DFT results

compound & space group & theory & N(E$_{F}$) including spin-orbit coupling [per eV per atom] \\
\hline
LiPu$_{2}$Cl$_{6}$ & P2$_{1}$/c, no. 14 & r2SCAN+rVV10 & 1.12 \\